At the r²SCAN with spin–orbit coupling level, RbMnInCl$_{4}$ (No. 11) shows a MAE/V of 0.0060 MJ/m³ and a magnetic anisotropy ΔE of 0.0078 meV per magnetic atom.

At the r²SCAN with spin–orbit coupling level, CuFe$_{2}$Rh$_{3}$S$_{8}$ (No. 160) shows a MAE/V of 0.095 MJ/m³ and a magnetic anisotropy ΔE of 0.071 meV per magnetic atom.

At the r²SCAN with spin–orbit coupling level, Pt$_{2}$CoGa (No. 123) shows a MAE/V of 8.73 MJ/m³ and a magnetic anisotropy ΔE of 3.1 meV per magnetic atom.

According to r²SCAN with spin–orbit coupling, Sc3MnFe8 (R3m) has a MAE/V of -0.076 MJ/m³, a magnetic anisotropy ΔE of -0.0090 meV per magnetic atom and a spin magnetization μ₀M of 1.33 T.

At the r²SCAN with spin–orbit coupling level, Pd9Pt2Au (P4/mmm) shows a MAE/V of 1.55 MJ/m³, a magnetic anisotropy ΔE of 0.16 meV per magnetic atom, a hardness parameter κ of 6.00, an upper bound on (BH)_max of 11 kJ/m³ and a spin magnetization μ₀M of 0.23 T.

At the r²SCAN with spin–orbit coupling level, W$_{3}$Cr$_{13}$ (No. 38) shows a MAE/V of 1.51 MJ/m³ and a magnetic anisotropy ΔE of 0.16 meV per magnetic atom.

According to r²SCAN with spin–orbit coupling, RhPd$_{3}$Pt$_{2}$ (No. 123) has a MAE/V of 3.26 MJ/m³, a magnetic anisotropy ΔE of 1.8 meV per magnetic atom, an anisotropy field of 21 T, a hardness parameter κ of 5.27, an upper bound on (BH)_max of 29 kJ/m³ and a spin magnetization μ₀M of 0.38 T.

According to r²SCAN with spin–orbit coupling, CrSnF$_{4}$ (No. 15) has a MAE/V of 0.73 MJ/m³, a magnetic anisotropy ΔE of 0.40 meV per magnetic atom, an anisotropy field of 3.4 T, a hardness parameter κ of 1.80, an upper bound on (BH)_max of 56 kJ/m³ and a spin magnetization μ₀M of 0.53 T.

According to r²SCAN with spin–orbit coupling, ScFeGa (No. 12) has a MAE/V of 0.17 MJ/m³, a magnetic anisotropy ΔE of 0.052 meV per magnetic atom, an anisotropy field of 1.0 T, a hardness parameter κ of 1.09, an upper bound on (BH)_max of 36 kJ/m³ and a spin magnetization μ₀M of 0.42 T.

According to r²SCAN with spin–orbit coupling, Rb$_{3}$Mn$_{2}$I$_{2}$Br$_{5}$ (No. 139) has a MAE/V of -0.15 MJ/m³ and a magnetic anisotropy ΔE of -0.19 meV per magnetic atom.

According to r²SCAN with spin–orbit coupling, RuLaBa2O6 (R-3) has a MAE/V of 0.087 MJ/m³ and a magnetic anisotropy ΔE of 0.085 meV per magnetic atom.

At the r²SCAN with spin–orbit coupling level, Fe$_{6}$Pd$_{12}$Zn (No. 148) shows a MAE/V of -0.29 MJ/m³, a magnetic anisotropy ΔE of -0.081 meV per magnetic atom and a spin magnetization μ₀M of 1.00 T.

According to r²SCAN with spin–orbit coupling, LaFeGa$_{6}$ (No. 123) has a MAE/V of -0.43 MJ/m³ and a magnetic anisotropy ΔE of -0.40 meV per magnetic atom.

According to r²SCAN with spin–orbit coupling, FeCoGe4 (I4/mcm) has a MAE/V of 1.02 MJ/m³ and a magnetic anisotropy ΔE of 0.55 meV per magnetic atom.

At the r²SCAN with spin–orbit coupling level, FePt5Ga2 (Cmmm) shows a MAE/V of 0.81 MJ/m³.

According to r²SCAN with spin–orbit coupling, Ba$_{2}$MnTiO$_{6}$ (No. 225) has a MAE/V of -0.030 MJ/m³ and a magnetic anisotropy ΔE of -0.023 meV per magnetic atom.

According to r²SCAN with spin–orbit coupling, Cs$_{2}$SbF$_{8}$ (No. 12) has a MAE/V of 0.0030 MJ/m³ and a magnetic anisotropy ΔE of 0.0024 meV per magnetic atom.

At the r²SCAN with spin–orbit coupling level, MnAg$_{4}$Au$_{5}$ (No. 123) shows a MAE/V of -2.06 MJ/m³ and a magnetic anisotropy ΔE of -2.2 meV per magnetic atom.

According to r²SCAN with spin–orbit coupling, CrRh$_{9}$Ir$_{2}$ (No. 123) has a MAE/V of 0.88 MJ/m³, a magnetic anisotropy ΔE of 0.91 meV per magnetic atom and a spin magnetization μ₀M of 0.10 T.

According to r²SCAN with spin–orbit coupling, MnIn$_{2}$Se$_{2}$S$_{2}$ (No. 160) has a MAE/V of 0.054 MJ/m³ and a magnetic anisotropy ΔE of 0.058 meV per magnetic atom.

At the r²SCAN with spin–orbit coupling level, ScCoSb (No. 189) shows a MAE/V of -0.41 MJ/m³ and a magnetic anisotropy ΔE of -0.14 meV per magnetic atom.

According to r²SCAN with spin–orbit coupling, Ba2BiFeO6 (Fm-3m) has a MAE/V of -1.10 MJ/m³ and a magnetic anisotropy ΔE of -0.97 meV per magnetic atom.

According to r²SCAN with spin–orbit coupling, Cr$_{3}$Pt (No. 223) has a MAE/V of 9.15 MJ/m³ and a magnetic anisotropy ΔE of 1.1 meV per magnetic atom.

At the r²SCAN with spin–orbit coupling level, Ni2Pd5Au2 (P-1) shows a MAE/V of 0.40 MJ/m³, a magnetic anisotropy ΔE of 0.17 meV per magnetic atom, an anisotropy field of 3.8 T, a hardness parameter κ of 2.66, an upper bound on (BH)_max of 14 kJ/m³ and a spin magnetization μ₀M of 0.27 T.

At the r²SCAN with spin–orbit coupling level, NiFeTeO6 (P42nm) shows a MAE/V of 0.73 MJ/m³ and a magnetic anisotropy ΔE of 0.22 meV per magnetic atom.

At the r²SCAN with spin–orbit coupling level, V5Mn4Pd (P4/mmm) shows a MAE/V of -0.33 MJ/m³, a magnetic anisotropy ΔE of -0.031 meV per magnetic atom and a spin magnetization μ₀M of 0.10 T.

At the r²SCAN with spin–orbit coupling level, Nb$_{2}$Co$_{3}$Ir$_{3}$ (No. 47) shows a MAE/V of 2.88 MJ/m³ and a magnetic anisotropy ΔE of 0.65 meV per magnetic atom.

According to r²SCAN with spin–orbit coupling, Cs$_{3}$BaMn$_{2}$F$_{9}$ (No. 164) has a MAE/V of -0.018 MJ/m³ and a magnetic anisotropy ΔE of -0.016 meV per magnetic atom.

At the r²SCAN with spin–orbit coupling level, CuGaCr4S8 (F-43m) shows a MAE/V of -0.049 MJ/m³ and a magnetic anisotropy ΔE of -0.019 meV per magnetic atom.

At the r²SCAN with spin–orbit coupling level, V$_{4}$Mo$_{3}$Fe (No. 123) shows a MAE/V of -0.24 MJ/m³.

According to r²SCAN with spin–orbit coupling, Co$_{3}$Ni$_{4}$Rh (No. 12) has a MAE/V of 1.93 MJ/m³, a magnetic anisotropy ΔE of 0.15 meV per magnetic atom, an anisotropy field of 3.9 T, a hardness parameter κ of 1.26, an upper bound on (BH)_max of 306 kJ/m³ and a spin magnetization μ₀M of 1.24 T.

According to r²SCAN with spin–orbit coupling, Li2MnHfS4 (P2/m) has a MAE/V of 0.11 MJ/m³ and a magnetic anisotropy ΔE of 0.096 meV per magnetic atom.